[DFT-r2SCAN] ZrCo2Zn (space group Fm-3m): elastic shear modulus = 68 GPa, modulus of elasticity in tension = 174 GPa
[DFT-r2SCAN] Co12Rh3Pt (space group Im-3m, cubic): elastic shear modulus = 100 GPa, modulus of elasticity in tension = 260 GPa